| formula | symmetry | method | calculated direct band gap [eV] | calculated SOC-corrected band gap [eV] |
|---|---|---|---|---|
| C19H11N3 | P-1 | HSE06 | 2.51 | 2.47 |